{"compound": "Na₂Li₂CaP₂", "space_group": "R3̄m", "method": "r2SCAN", "lowest q = 0 optical phonon frequency ν_opt (minus sign if imaginary) [cm-1]": 133.5, "one-third of the trace of the high-frequency dielectric tensor": 6.516, "polarization-averaged long-wavelength refractive index": 2.553}
{"compound": "CeBiNSe₂", "space_group": "P4/nmm", "method": "r²SCAN+rVV10 shifted to the HSE06 gap", "index of refraction at 589 nm for light polarized perpendicular to the c-axis": 3.71, "refractive index for 589 nm light polarised parallel to the c-axis": 4.05}
{"compound": "BaAg₅In(2 1 1) surface", "space_group": "I4̄m2", "method": "r2SCAN", "surface energy γ [J/m^2]": 0.73}
{"compound": "Ba₂Bi₂O₂S₃", "space_group": "C2/m", "system": "mobile electrons", "method": "r²SCAN + spin-orbit coupling", "Seebeck coefficient S at T = 900 K and doping concentration 1e+18 cm⁻³ [uV/K]": -684, "Seebeck coefficient S at T = 900 K and doping concentration 1e+19 cm⁻³ [uV/K]": -486, "Seebeck coefficient S at T = 900 K and doping concentration 1e+20 cm⁻³ [uV/K]": -287, "Seebeck coefficient S at T = 900 K and doping concentration 1e+21 cm⁻³ [uV/K]": -81}